Computed values

According to PBEsol, AuCeGe [P63mc] has a unit cell volume of 130.3 Å³, a number of formula units Z of 2 and a volume per atom of 21.71 Å³.
According to PET-OMat-S (machine-learned potential), Ru4Cu3Al3 [Cm] has a unit cell volume (20 atoms) of 265.9 Å³ and a volume per atom of 13.29 Å³.
At the HSE06 level, Ag2LaSr3Zn2 [Cm] shows a unit cell volume (16 atoms) of 503.8 Å³.
At the r2SCAN+rVV10 level, lead hydroxide (Pb(OH)2) [Aea2] shows a cell volume (Z = 4) of 276.2 Å³.
According to r²SCAN, Al13Ni2V3 [I4/mmm] has a cell volume V of 530.6 Å³ and a number of formula units Z of 2.
At the PBE level, rock-salt SrSe [Fm-3m] shows a unit-cell volume (8 atoms) of 251.7 Å³.
At the AM05 level, La2Sn2Sr [P4/mbm] shows a unit-cell volume (10 atoms) of 334.9 Å³ and a volume per atom of 33.49 Å³.
At the PBEsol level, Au [Fm-3m] shows a unit-cell volume of 68.04 Å³, a number of atoms in the cell of 4 and a volume per atom of 17.01 Å³.
At the r2SCAN+rVV10 level, HfOSc3 [P4/mmm] shows a volume of the conventional unit cell (5 atoms) of 92.30 Å³.
According to r²SCAN, AgAu5Pt2 [I4/mmm] has a conventional cell volume of 269.7 Å³ and a number of atoms in the cell of 16.
According to PBEsol, chalcopyrite silver aluminum selenide has a volume of the conventional unit cell (16 atoms) of 385.2 Å³.
At the r²SCAN level, CuF4Tl2 [P21/c] shows a volume of the unit cell of 245.7 Å³, a number of atoms in the cell of 14 and a volume per atom of 17.55 Å³.